According to HSE06, Co2 F6 Fe1 in C2/m, #12 has a calculated band gap E_g of 3.51 eV. At the HSE06 level, IrSbP in P21/c (+1.5% biaxial strain in the (001) plane) shows a calculated band gap E_g of 1.40 eV. According to r²SCAN+rVV10, Cr2 O8 Pb1 Tl2 in R-3m, #166 has a calculated band gap E_g of 2.14 eV. According to r²SCANh, Bi3 O28 V1 Y12 in C2/m, #12 (spin-restricted) has a calculated band gap E_g of 2.72 eV. At the HSE06 level, Al5 Nb1 Rh4(110) in P4/mmm, #123 (film thickness 6.3 Å) shows a calculated band gap E_g of 0.00 eV. According to PBEsol, Al1 O3 Sb1 in Cm, #8 (lattice fixed to that of SbGaO3) has a calculated band gap E_g of 2.52 eV. According to DD-RSH-CAM, Dy1 O6 Tm3 in Ia-3, #206 (remark: 4f levels left out) has a calculated band gap E_g of 7.08 eV. According to r2SCAN, In3 Mg5 Sr2 in Ibam, #72 has a calculated band gap E_g of 0.00 eV. According to GFN1-xTB (tight binding), ZrMoS4 in Cm (remark: doubtful: it relaxed to a cell whose proportions differ from the given one's by over 8%) has a calculated band gap E_g of 0.10 eV. At the PBEsol level, Cs2 Pb2 S2 Se2 Sr1 in C2/m, #12 shows a calculated band gap E_g of 1.37 eV. According to r²SCAN+rVV10, PtC10N2H10Cl4 in C2/m, #12 has a calculated band gap E_g of 1.00 eV. According to HSE06, Ba2SrCaSb2O in Immm has a calculated band gap E_g of 0.90 eV. At the r2SCAN level, Co2 Ir2 Ru1 in C2/m, #12 shows a calculated band gap E_g of 0.00 eV. Experiment gives Cd0.75Hg0.25Te (alloy, F-43m) an optical gap of 1.15 eV (film, electrodeposited as x = 0.72, annealed at 300 C with Hg loss, optical absorption). According to GW (G0W0@HSE06), ordered Cd0.75Hg0.25Te in R3m, #160 (uniaxial strain ∥ [1-100]: +1.5%) has a calculated band gap E_g of 1.00 eV. According to r2SCAN, pyrite-type PdN2 in Pa-3 has a calculated band gap E_g of 0.00 eV. At the TASK level, Ag1 Al1 Cd2 Se4 in P1, #1 shows a calculated band gap E_g of 1.63 eV.